Calculated properties

r²SCAN gives Cu2Te2O5Cl2 (P-4, #81) a bulk elastic modulus of 28 GPa. r²SCAN predicts that ordered Cs0.5Li0.5NH2 (P6222, #180) has a bulk elastic modulus of 20 GPa. r²SCAN gives Y4CuAl3 (P4/mmm, #123) a bulk elastic modulus of 68 GPa. MACE-MPA-0 (machine-learned potential) predicts that Mn3Re3Cd2Ge4 (Cmmm, #65) has a bulk elastic modulus of 115 GPa. r2SCAN+rVV10 predicts that Sn3Se2S2 (C2/m, #12) has a bulk elastic modulus of 23 GPa. GGA-PBEsol gives MgHg2STe2 (P3m1, #156) a bulk elastic modulus of 43 GPa. r²SCAN gives Dy8Rh5C12 (C2/m, #12) a bulk elastic modulus of 122 GPa. r2SCAN+U gives Ba3ZrV2O9 (C2, #5) a bulk elastic modulus of 128 GPa. r²SCAN gives Mg2AlSi2 (P4/mbm) a bulk elastic modulus of 75 GPa. r2SCAN+U predicts that FeSeO4 (iron(II) selenate) (Cmcm, #63) has a bulk elastic modulus of 66 GPa. MACE-MPA-0 (machine-learned potential) gives Nb2Ru3Co (R-3m, #166) a bulk elastic modulus of 235 GPa. PET-OMAD-S (machine-learned potential) predicts that Ti2V3C4 (C2/m, #12) has a bulk elastic modulus of 226 GPa.